Simulation summary

Ba4RhO6 [I4/mmm], neutral O vacancy (next to 1 Rh), 33-atom cell, from the pure elements; DFT-PBEsol; formation energy: 2.86 eV
Cd3Zn4Te7 [R3m], neutral Cd vacancy defect (site 3 of 3), relative to the pure elements, supercell of 42 atoms; r²SCAN+SOC (remark: doubtful: it includes the strain energy of another functional's geometry); formation energy: 2.33 eV
Nb2Se9 [C2/c], neutral Se vacancy defect (site 2 of 5), supercell of 44 atoms, under selenium-rich conditions; PET-OMAD-S+D3(BJ) (machine-learned potential); formation energy: 0.59 eV
Y4AuGaO [P2_1/m], neutral Au vacancy defect, relative to the pure elements, supercell of 28 atoms; PET-OMAD-S (machine-learned potential); formation energy: 2.44 eV
Zr5TaC2N4 [P-6m2], neutral Ta vacancy, 48-atom cell, from the pure elements; DFT-PBEsol; formation energy: 4.28 eV
Sc4Sb3Te [Cmmm], neutral Te vacancy, Te-rich; r²SCAN+rVV10; formation energy: 4.12 eV
Ca2Zn4AlGe3 [P-4m2], neutral native Al interstitial, relative to the pure elements, supercell of 40 atoms; DFT-HSE06 (remark: doubtful: it includes the strain energy of another functional's geometry); formation energy: 3.10 eV
W5Mo7 [P2/m], neutral Mo vacancy defect (site 2 of 4), supercell of 24 atoms, under tungsten-rich conditions; DFT-r2SCAN; formation energy: 3.40 eV
HfTa3Si2 [Fmm2], neutral Si vacancy, 36-atom cell, from the pure elements; DFT-HSE06 (remark: doubtful: it includes the strain energy of another functional's geometry); formation energy: 3.93 eV
MoNiPd [Pmmn], neutral Ni vacancy defect, Ni-rich conditions; DFT-r2SCAN; formation energy: 2.08 eV
Au5Ag3In6Sn2 [Pmm2], neutral Sn vacancy (next to 1 Ag and 6 Au), 32-atom cell, from the pure elements; DFT-r2SCAN (remark: doubtful); formation energy: 0.87 eV
AlB2-type BaGa2, neutral interstitial H atom, supercell of 24 atoms, under barium-rich conditions; PET-MAD-S 1.6 (machine-learned potential); formation energy: -0.25 eV
Sr2IrAuIn4 [Amm2], neutral Ir vacancy, 32-atom cell, from the pure elements; vdW-DF3-opt2 (remark: doubtful: it includes the strain energy of another functional's geometry); formation energy: 0.79 eV
Na2CaUF8 [I-4m2], neutral Ca vacancy defect, Ca-rich conditions; r²SCAN+U; formation energy: 8.44 eV
CaV2O6 [C2/m], neutral vanadium vacancy defect, V-rich conditions; DFT-r2SCAN; formation energy: 11.55 eV
2H-CuAlO2 [P63/mmc], neutral O vacancy, O-rich; DFT-r2SCAN; formation energy: 6.14 eV
Cu2ScO4 [I41/a], neutral O vacancy, O-rich; DFT-r2SCAN; formation energy: 2.17 eV
BaCuBi [P-6m2], neutral Bi vacancy defect, relative to the pure elements, supercell of 24 atoms; DFT-PBEsol; formation energy: 3.16 eV
ordered Cs2S0.5Se0.5 [R-3m], neutral Se antisite on the S site, relative to the pure elements, supercell of 24 atoms; DFT-PBEsol; formation energy: -0.05 eV
In4Al2P5Sb [P1], neutral Al-on-In antisite (site 4 of 4), 48-atom cell, from the pure elements; DFT (LDA) (remark: doubtful: it includes the strain energy of another functional's geometry); formation energy: -0.56 eV
Bi2O2S [Pnnm], neutral Bi vacancy defect, Bi-rich conditions; DFT-r2SCAN; formation energy: 4.49 eV
kapellasite (H6Cu3ZnO6Cl2), neutral Zn antisite on the Cu site, relative to the pure elements, supercell of 36 atoms; DFT-HSE06 (remark: doubtful: it includes the strain energy of another functional's geometry); formation energy: -1.40 eV
Y5Mg8Cu5 [Pmma], neutral Cu vacancy defect, in the copper-rich limit, 2e position at fractional coordinates 0.25, 0, 0.78; DFT-r2SCAN; formation energy: 0.77 eV
TiCu2Ge [P4/mmm], neutral Cu antisite on the Ti site, relative to the pure elements, supercell of 32 atoms; SevenNet-l3i5 (machine-learned potential); formation energy: 0.98 eV